{"compound": "Ti3ZnN", "space_group": "Cmcm", "method": "r2SCAN", "average QTAIM charge of Ti [e]": 1.19, "average QTAIM charge of Zn [e]": -1.59, "average QTAIM charge of N [e]": -1.97}
{"compound": "Ca2NiCu4Ga3", "space_group": "P-4m2", "method": "r2SCAN", "average QTAIM charge of Ca [e]": 1.40, "average QTAIM charge of Ni [e]": -0.33, "average QTAIM charge of Cu [e]": -0.47, "average QTAIM charge of Ga [e]": -0.20}
{"compound": "Ni6Ge2B", "space_group": "P-62m", "method": "r2SCAN", "average QTAIM charge of Ni [e]": 0.01, "average QTAIM charge of Ge [e]": 0.08, "average QTAIM charge of B [e]": -0.24}
{"compound": "MgPt4Zn8", "space_group": "I4/mmm", "method": "r2SCAN", "average QTAIM charge of Mg [e]": 1.61, "average QTAIM charge of Pt [e]": -1.08, "average QTAIM charge of Zn [e]": 0.34}
{"compound": "Mg7Zn2", "space_group": "P-3m1", "method": "r2SCAN", "average QTAIM charge of Zn [e]": -2.77}
{"compound": "Pt4B", "space_group": "Ccce", "method": "r2SCAN", "average QTAIM charge of Pt [e]": -0.23, "average QTAIM charge of B [e]": 0.91}
{"compound": "KAlP4O12", "space_group": "C2/m", "method": "r2SCAN", "average QTAIM charge of K [e]": 0.91, "average QTAIM charge of Al [e]": 2.63, "average QTAIM charge of P [e]": 3.89, "average QTAIM charge of O [e]": -1.59}
{"compound": "Y2PdPt4Ga3", "space_group": "P-4m2", "method": "r2SCAN", "average QTAIM charge of Y [e]": 1.86, "average QTAIM charge of Pd [e]": -0.39, "average QTAIM charge of Pt [e]": -1.18, "average QTAIM charge of Ga [e]": 0.46}
{"compound": "TaMo", "space_group": "Cmmm", "method": "r2SCAN", "average QTAIM charge of Ta [e]": 0.34, "average QTAIM charge of Mo [e]": -0.34}
{"compound": "AgAu5Zn6", "space_group": "Cmmm", "method": "r2SCAN", "average QTAIM charge of Ag [e]": -0.12, "average QTAIM charge of Au [e]": -0.67, "average QTAIM charge of Zn [e]": 0.58}
{"compound": "Nb2NiGe2", "space_group": "C2/m", "method": "r2SCAN", "average QTAIM charge of Nb [e]": 1.02, "average QTAIM charge of Ni [e]": -0.57, "average QTAIM charge of Ge [e]": -0.74}
{"compound": "Ta2SeS3", "space_group": "P-6m2", "method": "r²SCAN+rVV10", "average QTAIM charge of Ta [e]": 1.81, "average QTAIM charge of Se [e]": -0.78, "average QTAIM charge of S [e]": -0.94}
{"compound": "RaCu2O2", "space_group": "I41/amd", "method": "r2SCAN", "average QTAIM charge of Ra [e]": 1.55, "average QTAIM charge of Cu [e]": 0.50, "average QTAIM charge of O [e]": -1.28}
{"compound": "ScPd4Sn", "space_group": "C2/m", "method": "r2SCAN", "average QTAIM charge of Sc [e]": 1.65, "average QTAIM charge of Pd [e]": -0.55, "average QTAIM charge of Sn [e]": 0.55}
{"compound": "Co3Si4", "space_group": "C2/m", "method": "r2SCAN", "average QTAIM charge of Co [e]": -0.56, "average QTAIM charge of Si [e]": 0.42}
{"compound": "Y5BiTe5", "space_group": "C2/m", "method": "r²SCAN+rVV10", "average QTAIM charge of Y [e]": 1.74, "average QTAIM charge of Bi [e]": -1.78, "average QTAIM charge of Te [e]": -1.38}
{"compound": "ScCu8Ga3", "space_group": "P3m1", "method": "r2SCAN", "average QTAIM charge of Sc [e]": 1.59, "average QTAIM charge of Cu [e]": -0.25, "average QTAIM charge of Ga [e]": 0.13}
{"compound": "Sr4SnTe5", "space_group": "I4", "method": "r²SCAN+rVV10", "average QTAIM charge of Sr [e]": 1.48, "average QTAIM charge of Sn [e]": 0.76, "average QTAIM charge of Te [e]": -1.33}
{"compound": "K2NaSnAs2", "space_group": "Ibam", "method": "r²SCAN+rVV10", "average QTAIM charge of K [e]": 0.75, "average QTAIM charge of Na [e]": 0.79, "average QTAIM charge of Sn [e]": 0.45, "average QTAIM charge of As [e]": -1.37}
{"compound": "ThNiAs", "space_group": "I41md", "method": "r2SCAN", "average QTAIM charge of Th [e]": 1.76, "average QTAIM charge of Ni [e]": -0.60, "average QTAIM charge of As [e]": -1.16}
{"compound": "YMg2Au4Ga", "space_group": "R-3m", "method": "r2SCAN", "average QTAIM charge of Y [e]": 1.83, "average QTAIM charge of Mg [e]": 1.60, "average QTAIM charge of Au [e]": -1.37, "average QTAIM charge of Ga [e]": 0.47}
{"compound": "ZrNb", "space_group": "Pmmn", "method": "r2SCAN", "average QTAIM charge of Zr [e]": 0.46, "average QTAIM charge of Nb [e]": -0.46}
{"compound": "Ca3RhAu2", "space_group": "Pnma", "method": "r2SCAN", "average QTAIM charge of Ca [e]": 1.37, "average QTAIM charge of Rh [e]": -1.15, "average QTAIM charge of Au [e]": -1.48}
{"compound": "Ca2Ag3AuGa4", "space_group": "P-4m2", "method": "r2SCAN", "average QTAIM charge of Ca [e]": 1.44, "average QTAIM charge of Ag [e]": -0.68, "average QTAIM charge of Au [e]": -0.99, "average QTAIM charge of Ga [e]": 0.04}
{"compound": "Sr2Rh4AuSn3", "space_group": "P-4m2", "method": "r2SCAN", "average QTAIM charge of Sr [e]": 1.43, "average QTAIM charge of Rh [e]": -0.79, "average QTAIM charge of Au [e]": -0.60, "average QTAIM charge of Sn [e]": 0.29}
{"compound": "NaBa3NbS6", "space_group": "R-3c", "method": "r²SCAN+rVV10", "average QTAIM charge of Na [e]": 0.86, "average QTAIM charge of Ba [e]": 1.49, "average QTAIM charge of Nb [e]": 2.12, "average QTAIM charge of S [e]": -1.24}
{"compound": "ZnIn2Sn", "space_group": "P4/mmm", "method": "r2SCAN", "average QTAIM charge of Zn [e]": -0.09, "average QTAIM charge of In [e]": 0.09, "average QTAIM charge of Sn [e]": -0.08}
{"compound": "GdCo4B4", "space_group": "P42/nmc", "method": "r2SCAN", "average QTAIM charge of Gd [e]": 1.62, "average QTAIM charge of Co [e]": 0.03, "average QTAIM charge of B [e]": -0.43}
{"compound": "Mg5TiPd6", "space_group": "Cmmm", "method": "r2SCAN", "average QTAIM charge of Mg [e]": 1.58, "average QTAIM charge of Ti [e]": 1.50, "average QTAIM charge of Pd [e]": -1.57}
{"compound": "LaCu3Zn", "space_group": "I4mm", "method": "r2SCAN", "average QTAIM charge of La [e]": 1.53, "average QTAIM charge of Cu [e]": -0.43, "average QTAIM charge of Zn [e]": -0.23}
{"compound": "Ba2Mg4ZnGa3", "space_group": "P-4m2", "method": "r2SCAN", "average QTAIM charge of Ba [e]": 1.18, "average QTAIM charge of Mg [e]": 1.30, "average QTAIM charge of Zn [e]": -1.20, "average QTAIM charge of Ga [e]": -2.12}
{"compound": "Na3Ca3AlP4", "space_group": "P63mc", "method": "r2SCAN", "average QTAIM charge of Na [e]": 0.81, "average QTAIM charge of Ca [e]": 1.42, "average QTAIM charge of Al [e]": 2.12, "average QTAIM charge of P [e]": -2.21}